Simulation summary

At the HSE06, as a correction to r2SCAN+rVV10 level, the (101) CrSn2O12P2 surface in P-1 shows a surface ionisation potential at the HSE06 level of 9.91 eV and a depth of the HSE06 conduction band minimum below the vacuum level of 6.30 eV. At the HSE06, as a correction to r2SCAN+U+rVV10 level, the (0001) surface of NiTcAsO7 in P-3 shows a surface ionisation potential at the HSE06 level of 9.67 eV and an electron affinity χ of the lowest-energy surface calculated with HSE06 of 5.45 eV.